Simulation summary

InTi (Pnma, No. 62) by DFT (r2SCAN) -> energy above the ground-state hull 58 meV atom⁻¹, crystal binding energy relative to isolated atoms 3.75 eV per atom, electronic density of states at the Fermi level N(EF) 0.50 per eV per atom, unrenormalized Sommerfeld coefficient γ0 2.36 mJ/(mol K²), crystallographic density Dx 6.91 g/cm3
Y2Se3 (C2/m, No. 12) by DFT (PBEsol) -> lowest zone-center optical phonon frequency (negative if imaginary) 74.92 cm^-1, linear CTE α_avg (300 K) 10.33 ppm/°C, thermodynamic Grüneisen parameter γth at 300 K 0.947, molar heat capacity at constant pressure and 300 K 120.80 J/(mol K), S_298.15 187.85 J/(mol K)
Au9Pd4Sc11 (Cmmm, No. 65) by DFT (r2SCAN) -> energy above the ground-state hull 23 meV atom⁻¹, crystal binding energy relative to isolated atoms 4.67 eV per atom, electronic density of states at the Fermi level N(EF) 0.61 per eV per atom, unrenormalized Sommerfeld coefficient γ0 34.8 mJ/(mol K²), crystallographic density Dx 9.92 g/cm3, formation enthalpy with spin-orbit coupling -0.879 eV per atom
Au3MoZr4 (P4/mmm, No. 123) by DFT (r2SCAN) -> energy above the ground-state hull 53 meV atom⁻¹, crystal binding energy relative to isolated atoms 5.26 eV per atom, electronic density of states at the Fermi level N(EF) 0.85 per eV per atom, unrenormalized Sommerfeld coefficient γ0 16.00 mJ/(mol K²), crystallographic density Dx 11.12 g/cm3, formation enthalpy with spin-orbit coupling -0.456 eV per atom
Pt6NiZr (C2/m, No. 12) by DFT (r2SCAN) -> energy above the ground-state hull 87 meV atom⁻¹, crystal binding energy relative to isolated atoms 6.08 eV per atom, electronic density of states at the Fermi level N(EF) 0.84 per eV per atom, unrenormalized Sommerfeld coefficient γ0 15.84 mJ/(mol K²), crystallographic density Dx 17.77 g/cm3, formation enthalpy with spin-orbit coupling -0.510 eV per atom
Ni4CaB4 (P42/n, No. 86) by DFT (r2SCAN) -> energy above the ground-state hull 51 meV atom⁻¹, crystal binding energy relative to isolated atoms 5.40 eV per atom, electronic density of states at the Fermi level N(EF) 0.44 per eV per atom, unrenormalized Sommerfeld coefficient γ0 9.36 mJ/(mol K²), crystallographic density Dx 5.65 g/cm3
Bi2Pt3Sb2 (P21/c, No. 14) by DFT (r2SCAN) -> energy above the ground-state hull 61 meV atom⁻¹, crystal binding energy relative to isolated atoms 4.14 eV per atom, electronic density of states at the Fermi level N(EF) 0.40 per eV per atom, unrenormalized Sommerfeld coefficient γ0 6.65 mJ/(mol K²), crystallographic density Dx 12.36 g/cm3, formation enthalpy with spin-orbit coupling -0.259 eV per atom
AlGa2ZnY (I-4m2, No. 119) by DFT (r2SCAN) -> energy above the ground-state hull 16 meV atom⁻¹, crystal binding energy relative to isolated atoms 3.45 eV per atom, electronic density of states at the Fermi level N(EF) 0.41 per eV per atom, unrenormalized Sommerfeld coefficient γ0 4.80 mJ/(mol K²), crystallographic density Dx 5.80 g/cm3
CuPd3Ni2 (P4/mmm, No. 123) by DFT (r2SCAN) -> energy above the ground-state hull 43 meV atom⁻¹, crystal binding energy relative to isolated atoms 4.26 eV per atom, electronic density of states at the Fermi level N(EF) 1.15 per eV per atom, unrenormalized Sommerfeld coefficient γ0 16.20 mJ/(mol K²), crystallographic density Dx 10.61 g/cm3
HgCsPo (Immm, No. 71) by r2SCAN+rVV10 -> energy above the ground-state hull 0.0 meV atom⁻¹, crystal binding energy relative to isolated atoms 1.99 eV per atom, electronic density of states at the Fermi level N(EF) 0.018 per eV per atom, unrenormalized Sommerfeld coefficient γ0 0.12 mJ/(mol K²), crystallographic density Dx 7.16 g/cm3, formation enthalpy with spin-orbit coupling -0.658 eV per atom
LuCoI (P-3m1) by r2SCAN+rVV10 -> energy above the ground-state hull 0.0 meV atom⁻¹, crystal binding energy relative to isolated atoms 4.50 eV per atom, electronic density of states at the Fermi level N(EF) 0.16 per eV per atom, unrenormalized Sommerfeld coefficient γ0 1.11 mJ/(mol K²), crystallographic density Dx 7.92 g/cm3, formation enthalpy with spin-orbit coupling -0.814 eV per atom
PdPtSb2 (P-3m1) by DFT (r2SCAN) -> energy above the ground-state hull 39 meV atom⁻¹, crystal binding energy relative to isolated atoms 4.16 eV per atom, electronic density of states at the Fermi level N(EF) 0.47 per eV per atom, unrenormalized Sommerfeld coefficient γ0 4.40 mJ/(mol K²), crystallographic density Dx 10.88 g/cm3, formation enthalpy with spin-orbit coupling -0.428 eV per atom
GaIn4Au3Ba2 (P-4m2, No. 115) by DFT (r2SCAN) -> energy above the ground-state hull 25 meV atom⁻¹, crystal binding energy relative to isolated atoms 3.29 eV per atom, electronic density of states at the Fermi level N(EF) 0.52 per eV per atom, unrenormalized Sommerfeld coefficient γ0 12.2 mJ/(mol K²), crystallographic density Dx 8.79 g/cm3, formation enthalpy with spin-orbit coupling -0.624 eV per atom
Bi3AuCo (P21/m, No. 11) by PBEsol+DMFT -> electronic heat capacity coefficient 7.050 mJ/(mol K²)
NiYSiN, (100) thin film, about 7 Å thick, orientation given in the ordered crystal's axes, with cobalt in place of the outermost nickel by PBEsol+DMFT -> electronic heat capacity coefficient 5.764 mJ/(mol K²)
Cr4MoNb (F-43m, No. 216) by DFT (r2SCAN) -> energy above the ground-state hull 282 meV atom⁻¹, crystal binding energy relative to isolated atoms 4.10 eV per atom, electronic density of states at the Fermi level N(EF) 1.14 per eV per atom, unrenormalized Sommerfeld coefficient γ0 16.08 mJ/(mol K²), crystallographic density Dx 8.22 g/cm3